DFT results

At the r²SCAN level, Ti2Co2Ga (space group Immm) shows an elastic stiffness constant C44 of 24.0 GPa, an elastic stiffness constant C55 of 50.9 GPa and an elastic stiffness constant C66 of 69.6 GPa. At the r2SCAN+rVV10 level, C10H22O4 (space group P21/c) shows an elastic stiffness constant C46 of -0.6 GPa. According to r²SCAN, La8Co4In (space group C2/m) has an elastic stiffness constant C46 of -0.8 GPa. According to r2SCAN+rVV10, C4H7LiO2 (space group P2_1/c) has an elastic stiffness constant C44 of 9.7 GPa, an elastic stiffness constant C55 of 8.8 GPa, an elastic stiffness constant C66 of 6.9 GPa, an elastic stiffness constant C15 of 6.4 GPa, an elastic stiffness constant C25 of 0.7 GPa and an elastic stiffness constant C35 of 1.1 GPa. At the r²SCAN level, DyAlO3 (space group Pnma) shows an elastic stiffness constant C44 of 149 GPa, an elastic stiffness constant C55 of 108 GPa and an elastic stiffness constant C66 of 173 GPa. At the r²SCAN level, Ca2Pd2Ge3 (space group Cmcm) shows an elastic stiffness constant C44 of 56.8 GPa, an elastic stiffness constant C55 of 50.6 GPa and an elastic stiffness constant C66 of 39.0 GPa. At the r²SCAN level, YNi4B2 (space group P4_2/mnm) shows an elastic stiffness constant C11 of 292 GPa, an elastic stiffness constant C12 of 150 GPa, an elastic stiffness constant C13 of 160 GPa, an elastic stiffness constant C33 of 300 GPa, an elastic stiffness constant C44 of 120 GPa and an elastic stiffness constant C66 of 143 GPa. At the r2SCAN+U level, NiPt2O6 (space group P-31m) shows an elastic stiffness constant C11 of 320 GPa, an elastic stiffness constant C12 of 147 GPa, an elastic stiffness constant C13 of 121 GPa, an elastic stiffness constant C33 of 174 GPa, an elastic stiffness constant C44 of 78.9 GPa and an elastic stiffness constant C15 of -24.6 GPa. According to r2SCAN+rVV10, C4H3Cl4O4Rb (space group P-1) has an elastic stiffness constant C11 of 28.2 GPa, an elastic stiffness constant C12 of 8.9 GPa, an elastic stiffness constant C13 of 6.7 GPa, an elastic stiffness constant C22 of 25.0 GPa, an elastic stiffness constant C23 of 8.5 GPa and an elastic stiffness constant C33 of 27.4 GPa. According to r2SCAN+rVV10, Ag(AsF6)2 (space group P-1) has an elastic stiffness constant C45 of -3.8 GPa, an elastic stiffness constant C46 of -1.7 GPa and an elastic stiffness constant C56 of -1.7 GPa. According to r²SCAN, Na5InS4 (space group P21/m) has an elastic stiffness constant C11 of 32.7 GPa, an elastic stiffness constant C12 of 16.5 GPa, an elastic stiffness constant C13 of 15.4 GPa, an elastic stiffness constant C22 of 51.6 GPa, an elastic stiffness constant C23 of 28.4 GPa and an elastic stiffness constant C33 of 49.5 GPa. At the r²SCAN level, Y4MgIn3 (space group I4/mmm) shows an elastic stiffness constant C11 of 117 GPa, an elastic stiffness constant C12 of 5.7 GPa, an elastic stiffness constant C13 of 52.0 GPa, an elastic stiffness constant C33 of 70.8 GPa, an elastic stiffness constant C44 of 55.1 GPa and an elastic stiffness constant C66 of 11.6 GPa. At the r²SCAN level, HfVO4F (space group C2/m) shows an elastic stiffness constant C46 of 10.7 GPa. At the r²SCAN level, Ti6CoAl2 (space group P-62m) shows an elastic stiffness constant C11 of 207 GPa, an elastic stiffness constant C12 of 99.0 GPa, an elastic stiffness constant C13 of 73.8 GPa, an elastic stiffness constant C33 of 203 GPa and an elastic stiffness constant C44 of 70.4 GPa. According to r²SCAN, LaMg3Ni (space group P2_1/m) has an elastic stiffness constant C11 of 90.0 GPa, an elastic stiffness constant C12 of 26.9 GPa, an elastic stiffness constant C13 of 30.9 GPa, an elastic stiffness constant C22 of 70.6 GPa, an elastic stiffness constant C23 of 28.5 GPa and an elastic stiffness constant C33 of 83.8 GPa. At the r²SCAN level, Mg8IrCu2 (space group C2/m) shows an elastic stiffness constant C44 of 36.8 GPa, an elastic stiffness constant C55 of 15.7 GPa, an elastic stiffness constant C66 of 36.2 GPa, an elastic stiffness constant C15 of -7.7 GPa, an elastic stiffness constant C25 of -2.6 GPa and an elastic stiffness constant C35 of 7.9 GPa.